## Cs3K2AuSb2 [R-3m], +1.2% biaxial strain parallel to (0001)
r2SCAN results
remark: without LO-TO splitting
highest zone-center phonon: 161 cm⁻¹

## HfZrCu2Ga2 [P-6m2]
r2SCAN results
absorption of a small sphere in water (400 to 700 nm): 15 μm²/μm³
absorption of a small sphere in water (700 to 1350 nm): 4.5 μm²/μm³

## Pb2Ge3 [Imma]
r2SCAN results
formation energy: 0.2 eV per atom

## MnGeO4 [Cmmm]
r2SCAN+U results
largest spin moment within a sphere: 2.57 μB

## Mg12Zn3AlSe16 [R3m]
r2SCAN results
bulk modulus: 50 GPa

## TiV2Al [P4/mmm]
r2SCAN results
formation energy: -0.2 eV per atom

## Cs3AgF5 [P4/mbm]
HSE06 results
calculated least direct gap: 3.22 eV

## Na3PaS4 [Cmmm]
r2SCAN results
electron effective mass: 8.60 electron masses

## Fe4CoAl [P4/mmm]
PBEsol results
density of states within about 0.2 eV of the Fermi level: 1.069 states/eV per atom
spin polarisation near the Fermi level: 38.87 %
shear modulus (Hill average): 110.8 GPa
Young's modulus (Hill average): 279.9 GPa
elastic constant C11: 289.4 GPa
elastic constant C12: 132.9 GPa

## ZrMn4Al [F-43m]
r2SCAN results
quadrupole coupling size (Mn): 29.7 MHz
highest NQR line (Mn): 8.16 MHz
field gradient Vzz (Al): -0.37 ×10²¹ V/m²
field gradient's asymmetry (Al): 0.00
quadrupole coupling size (Al): 1.31 MHz
highest NQR line (Al): 0.393 MHz

## MnFeSc2O6 [Ibca]
r2SCAN+U results
volume: 11 Å³ per atom

## VIr2Zn [P4/mmm]
r2SCAN results
states at the Fermi level per eV per atom of its element (V 3d): 0.93
states at the Fermi level per eV per atom of its element (Ir 5d): 0.45
states at the Fermi level per eV per atom of its element (Zn 3d): 0.014

## K4ScPu3O12 [I4/m]
r2SCAN+U results
formation energy: -2.7 eV per atom

## MgCoO2 [P21/m]
r2SCAN+U results
highest phonon frequency: 660 cm-1
highest longitudinal phonon frequency at gamma: 646 cm-1
mean phonon frequency: 348 cm-1
Debye temperature of the mean phonon frequency: 667 K
widest phonon gap: 0 cm-1
zero point energy: 64.7 meV/atom

## La2OSeF2 [R-3m]
r2SCAN results
shear modulus: 47.4 GPa
Young's modulus: 122 GPa
Poisson ratio: 0.29
density: 6.14 g/cm³
hydrostatic bulk modulus: 97.2 GPa
universal anisotropy index: 0.15

## Ca2Ga3Al(010) surface [Cm], t_film = 9.0 Å
HSEsol results
density of states within about 0.2 eV of the Fermi level: 0.403 states/eV per atom

## ZrAuGa [P-6m2]
PBEsol + spin-orbit coupling results
phonon energy below which half of the resistivity at 77 K lies: 12 meV

## Y3Rh2Sn [P4/mmm]
r2SCAN results
unscreened plasma energy of free electrons: 4.40 eV
least unscreened plasma energy over polarisations: 4.13 eV
lowest plasmon: 12.12 eV
sunlight absorbed by an opaque piece: 43 %
daylight through a 10 nm film: 28 %
width of hyperbolic range: 0.00 eV

## La3Pt2Si2N3 [I4/mmm]
r2SCAN results
unscreened plasma energy of free electrons: 3.39 eV
least unscreened plasma energy over polarisations: 2.97 eV
lowest plasmon: 12.30 eV
sunlight absorbed by an opaque piece: 63 %
daylight through a 10 nm film: 50 %
width of hyperbolic range: 0.00 eV

## SrAg2GeSeS3 [P1]
r2SCAN + spin-orbit coupling results
remark: The undoped crystal's own electrons and holes change the coefficient by 10 μV/K or more up to 10¹⁸ per cm³ at 900 K, and the second set's often at heavier doping and lower temperature too. Those values hang on the gap, and on giving electrons and holes the same relaxation time. r2SCAN usually makes a gap too narrow. HSE06 gives these bands a gap of 1.25 eV
undoped Seebeck coefficient (600 K): -148 μV/K
undoped Seebeck coefficient (900 K): -86 μV/K

## Hf2Mn3Al(10-17) surface [R-3m]
r2SCAN results
surface energy: 2.1 J/m²

## CuAu (101) on top of fluorite-type CoSi2 (110)
r2SCAN+rVV10 results
work of separation: 2.80 J/m²
work of adhesion (at most twice the metal's surface energy): 2.80 J/m²
contact angle: 7 degrees
spacing: 2.09 Å

## In2O3 (100) on top of CaSO4 (010)
r2SCAN+rVV10 results
work of separation: 0.920 J/m²
shortest distance across: 2.06 Å
interface dipole: 0.202 eV

## AgZnIn2 [R-3m]
r2SCAN results
field gradient Vzz (Ag): -3.52 ×10²¹ V/m²
field gradient's asymmetry (Ag): 0.00
field gradient Vzz (Zn): -4.09 ×10²¹ V/m²
field gradient's asymmetry (Zn): 0.00
quadrupole coupling size (Zn): 12.1 MHz
highest NQR line (Zn): 3.62 MHz